ZrCoNiSi2 (I-4m2) by PBEsol+DMFT → electronic heat capacity coefficient γ 17.970 mJ/(mol K²)
LaIr2Ge4 (Pnma) by r²SCAN → energy above hull 41 meV/atom, cohesive energy 5.44 eV/atom, states at Fermi level 0.27 per eV per atom, unenhanced Sommerfeld coefficient 4.48 mJ/(mol K²), density 10.7 g/cm³, formation energy with spin-orbit coupling -0.615 eV/atom
CaPtAl11 (C2/m) by r²SCAN → energy above hull 88 meV/atom, cohesive energy 3.89 eV/atom, states at Fermi level 0.37 per eV per atom, unenhanced Sommerfeld coefficient 11.3 mJ/(mol K²), density 3.97 g/cm³, formation energy with spin-orbit coupling -0.249 eV/atom
SrRuGa (P4/nmm) by r²SCAN → energy above hull 14 meV/atom, cohesive energy 3.96 eV/atom, states at Fermi level 0.54 per eV per atom, unenhanced Sommerfeld coefficient 3.81 mJ/(mol K²), density 6.02 g/cm³
La1 Pd1 Pt4 (Cmmm) by PBEsol+DMFT → electronic heat capacity coefficient γ 9.738 mJ/(mol K²)
As3 Hf4 P1 (P-3m1) by r²SCAN → energy above hull 1 meV/atom, cohesive energy 5.93 eV/atom, states at Fermi level 0.26 per eV per atom, unenhanced Sommerfeld coefficient 4.88 mJ/(mol K²), density 10.47 g/cm³, formation energy with spin-orbit coupling -1.251 eV/atom
Gd1 Li1 O2 (Pnma) by r²SCAN → isochoric heat capacity (50 K) 12.4 J/(mol K), isochoric heat capacity (100 K) 32.4 J/(mol K), isochoric heat capacity (200 K) 64.4 J/(mol K), isochoric heat capacity (298 K) 79.6 J/(mol K), isochoric heat capacity (600 K) 94.0 J/(mol K), isochoric heat capacity (1000 K) 97.6 J/(mol K)
Ga2 Ni8 Sb1, (001) thin film, with a thickness of about 11 Å, orientation given in the ordered crystal's own axes by PBEsol+DMFT → electronic heat capacity coefficient γ 30.52 mJ/(mol K²)
F6 Fe1 Mg2 (P42/mnm) by r2SCAN+U → vibrational entropy (50 K) 8.1 J/(mol K), vibrational entropy (100 K) 38.7 J/(mol K), vibrational entropy (200 K) 117.9 J/(mol K), vibrational entropy (298 K) 185.4 J/(mol K), vibrational entropy (600 K) 326.7 J/(mol K), vibrational entropy (1000 K) 438.3 J/(mol K)
Ba6Sr7Ca16 (Fm-3m) by r²SCAN → energy above hull 65 meV/atom, cohesive energy 1.95 eV/atom, states at Fermi level 0.95 per eV per atom, unenhanced Sommerfeld coefficient 65.0 mJ/(mol K²), density 2.20 g/cm³
Co1 Mg1 Pt1 Sc1 (F-43m) by r²SCAN → energy above hull 73 meV/atom, cohesive energy 4.68 eV/atom, states at Fermi level 0.35 per eV per atom, unenhanced Sommerfeld coefficient 3.28 mJ/(mol K²), density 8.46 g/cm³, formation energy with spin-orbit coupling -0.633 eV/atom
LiBeVO4 (I-4) by r2SCAN, harmonic, at constant volume → harmonic heat capacity at 298 K by r2SCAN 115.5 J/(mol K)
Cu4 K1 S3 (P4/mmm) by r²SCAN → isochoric heat capacity (50 K) 80.0 J/(mol K), isochoric heat capacity (100 K) 136.0 J/(mol K), isochoric heat capacity (200 K) 176.8 J/(mol K), isochoric heat capacity (298 K) 188.8 J/(mol K), isochoric heat capacity (600 K) 196.8 J/(mol K), isochoric heat capacity (1000 K) 198.4 J/(mol K)
Al1 Sn2 Sr1 (P21/m) by r²SCAN → energy above hull 71 meV/atom, cohesive energy 3.36 eV/atom, states at Fermi level 0.22 per eV per atom, unenhanced Sommerfeld coefficient 2.04 mJ/(mol K²), density 5.03 g/cm³, formation energy with spin-orbit coupling -0.382 eV/atom
WPd4 (I4/mmm) by PBEsol+DMFT → electronic heat capacity coefficient γ 7.280 mJ/(mol K²)
Sc2Co3 (Immm) by r²SCAN → energy above hull 66 meV/atom, cohesive energy 4.66 eV/atom, states at Fermi level 0.61 per eV per atom, unenhanced Sommerfeld coefficient 7.20 mJ/(mol K²), density 5.77 g/cm³
Hg1 In4 P4 S1 (R3m) by r2SCAN+rVV10 → isochoric heat capacity (50 K) 82 J/(mol K), isochoric heat capacity (100 K) 140 J/(mol K), isochoric heat capacity (200 K) 205 J/(mol K), isochoric heat capacity (298 K) 227 J/(mol K), isochoric heat capacity (600 K) 243 J/(mol K), isochoric heat capacity (1000 K) 247 J/(mol K)
Hf1 V3 (Fm-3m) by PBEsol+DMFT → electronic heat capacity coefficient γ 26.440 mJ/(mol K²)
As2 Hf6 Pd1 (P-62m) by r²SCAN → energy above hull 48 meV/atom, cohesive energy 6.06 eV/atom, states at Fermi level 0.55 per eV per atom, unenhanced Sommerfeld coefficient 11.61 mJ/(mol K²), density 12.64 g/cm³, formation energy with spin-orbit coupling -0.728 eV/atom
As4 Pd3 Sr2 Zr1 (P-4m2) by r²SCAN → energy above hull 70 meV/atom, cohesive energy 4.26 eV/atom, states at Fermi level 0.35 per eV per atom, unenhanced Sommerfeld coefficient 8.1 mJ/(mol K²), density 6.99 g/cm³
As2 Ni1 Ti6 (P-62m) by PBEsol+DMFT → electronic heat capacity coefficient γ 22.500 mJ/(mol K²)
MgBe2P2 (P-3m1) by r²SCAN → entropy at 298.15 K 91.30 J/(mol K)
Ge3 Sn1 Zr2 (Pmma) by r2SCAN, harmonic → ratio of the lowest phonon gap's upper edge to its lower (1 if there is no gap) by r2SCAN 1, zero-point energy by r2SCAN 29.3 meV per atom, vibrational entropy at 298 K by r2SCAN 202.8 J/(mol K)
Nb5Pb (Cmmm) by PBEsol+DMFT → electronic heat capacity coefficient γ 14.124 mJ/(mol K²)